With r2SCAN, we obtain for ordered Ba0.5Ca0.5Cu5 (Pmmm) a ΔE_hull of 34 meV/atom, an energy of cohesion of 3.62 eV per atom, a DOS at the Fermi level of 0.43 per eV per atom, a bare electronic specific heat coefficient γ of 6.00 mJ/(mol K²) and a theoretical density of 7.18 g/cm³.
Calculations on RhSbS (P2_13) with r2SCAN yield a phonon entropy S_ph(50 K) of 5.1 J/(mol K), a phonon entropy S_ph(100 K) of 21.9 J/(mol K), a phonon entropy S_ph(200 K) of 56.7 J/(mol K), a phonon entropy S_ph(298 K) of 82.5 J/(mol K), a phonon entropy S_ph(600 K) of 132.3 J/(mol K) and a phonon entropy S_ph(1000 K) of 169.8 J/(mol K).
With r2SCAN+U, we obtain for Zn2VO(PO4)2 (I4cm) a C_v(50 K) of 46 J/(mol K), a C_v(100 K) of 106 J/(mol K), a C_v(200 K) of 186 J/(mol K), a C_v(298 K) of 235 J/(mol K), a C_v(600 K) of 304 J/(mol K) and a C_v(1000 K) of 330 J/(mol K).
Calculations on Ti6NiGe2 (P-62m) with r2SCAN yield a ΔE_hull of 0.0 meV/atom, an energy of cohesion of 5.04 eV per atom, a DOS at the Fermi level of 0.59 per eV per atom, a bare electronic specific heat coefficient γ of 12.60 mJ/(mol K²) and a theoretical density of 5.74 g/cm³.
Calculations on Ti2Rh (I4/mmm) with r2SCAN yield a lowest zone-centre optic mode frequency (negative when imaginary) of 176.1 1/cm, a mean linear thermal expansivity at 300 K of 8.137 ppm/K, a thermodynamic Grüneisen parameter γ_th at 300 K of 1.679, a molar heat capacity at constant pressure and 300 K of 70.14 J/(mol K) and a S(298.15 K) of 81.81 J/(mol K).
Calculations on LaY2Ni4In2 (C2/m) with r2SCAN yield a ΔE_hull of 66 meV/atom, an energy of cohesion of 4.39 eV per atom, a DOS at the Fermi level of 0.71 per eV per atom, a bare electronic specific heat coefficient γ of 15.12 mJ/(mol K²) and a theoretical density of 7.19 g/cm³.
Calculations on Cs2Na2BaF7 (C2/m) with r2SCAN yield a ΔE_hull of 39 meV/atom, an energy of cohesion of 3.95 eV per atom, a DOS at the Fermi level of 0.45 per eV per atom, a bare electronic specific heat coefficient γ of 12.6 mJ/(mol K²) and a theoretical density of 4.43 g/cm³.
With LDA, we obtain for CsCl-type CsBr (Pm-3m) a mean linear thermal expansivity at 300 K of 37.32 ppm/K, a thermodynamic Grüneisen parameter γ_th at 300 K of 2.052, a molar heat capacity at constant pressure and 300 K of 52.82 J/(mol K) and a S(298.15 K) of 108.34 J/(mol K). When it is measured, the linear thermal expansion coefficient is 47.9 10⁻⁶/K (293 to 323 K), the Grüneisen parameter is 1.956 (CsCl structure, 300 K), the heat capacity is 51.8 J/(mol K) (CsCl structure, 300 K) and the standard entropy is 117 J/(mol K) (cubic).